DFT results

MACE-MPA-0 (machine-learned potential) gives orthorhombic CoIr4Y (Cmmm) a conventional cell volume (12 atoms) of 200.9 Å³.

DFT (PBEsol) gives orthorhombic AgSbSe2 (Pnma) a conventional cell volume (16 atoms) of 413.5 Å³.

hybrid DFT (HSE06) gives Li5Pt (P4/mmm) a conventional cell volume (Z = 1) of 100.3 Å³.

r²SCAN+U gives Fe3ScO6 (Pna21) a conventional cell volume of 445.2 Å³ and a number of atoms in the cell of 40.

DFT (PBEsol) predicts that tetragonal BiO4Ta (I41/amd) has a conventional cell volume (Z = 4) of 375.0 Å³.

DFT (PBE) predicts that trigonal HgPbSTe (P3m1) has a conventional cell volume of 143.6 Å³ and a number of atoms in the cell of 4.

PET-MAD-S 1.6 (machine-learned potential) predicts that rhombohedral BaSeSrTe (R3m) has a conventional cell volume (hexagonal axes, 12 atoms) of 442.0 Å³ and a volume per atom of 36.83 Å³.

DFT (PBE) gives W9Ir9B2 (Imm2) a conventional cell volume of 573.6 Å³, a number of atoms in the cell of 40 and a volume per atom of 14.34 Å³.

DFT (PBE) predicts that half-Heusler CoSbTi (F-43m) has a conventional cell volume of 204.6 Å³ and a number of atoms in the cell of 12.

MACE-MPA-0 (machine-learned potential) gives beta-Mg2O7P2 (C2/m) a conventional cell volume (22 atoms) of 242.0 Å³.

PET-OMAD-S (machine-learned potential) gives cubic CaCd2La (Fm-3m) a conventional cell volume (16 atoms) of 451.0 Å³.

DFT (r2SCAN) gives cubic Au4GeSc4Sn3 (P-43m) a conventional cell volume of 263.3 Å³, a number of atoms in the cell of 12 and a volume per atom of 21.94 Å³.

DFT (PBEsol) predicts that orthorhombic Hf2O8RuTi (Cmmm) has a conventional cell volume of 274.3 Å³ and a number of formula units Z of 2.

r²SCAN+U predicts that Sr3VO5 (P4/mmm) has a conventional cell volume of 127.4 Å³ and a number of atoms in the cell of 9.

DFT (r2SCAN) predicts that hexagonal CGaMoSc (P63mc) has a conventional cell volume of 115.7 Å³, a number of formula units Z of 2 and a volume per atom of 14.46 Å³.

r²SCAN+D4 predicts that tetragonal Al3In2N5 (I-4m2) has a conventional cell volume of 244.2 Å³ and a number of formula units Z of 2.